| Formula | Symmetry | Theory | Result |
|---|---|---|---|
| cubic MgAl | Fd-3m | DFT (PBEsol) | cell volume 611.7 Å³; number of formula units Z 16 |
| orthorhombic IrRhSn | Pnma | r2SCAN meta-GGA | cell volume 190.4 Å³; number of atoms in the cell 12 |
| tetragonal ordered GaP0.2As0.8 | I-4 | r2SCAN meta-GGA | cell volume 444.2 Å³; number of atoms in the cell 20; volume per atom 22.21 Å³ |
| orthorhombic Sr2Cu3O5 | Immm | r2SCAN meta-GGA | cell volume 248.5 Å³; number of formula units Z 2 |
| TiVCo2Sb2 | P-4m2 | optB86b-vdW | cell volume (Z = 1) 98.84 Å³ |
| monoclinic ordered In0.25Al0.75P0.75As0.25 | Cm | DFT-LDA | cell volume 347.9 Å³; number of atoms in the cell 16 |
| B2 iron monoaluminide | - | r2SCAN meta-GGA | cell volume 23.17 Å³; number of formula units Z 1 |
| Cd3HgMg4S2Se6 | Cm | PET-OMAD-S (machine-learned potential) | cell volume (32 atoms) 842.3 Å³; volume per atom 26.32 Å³ |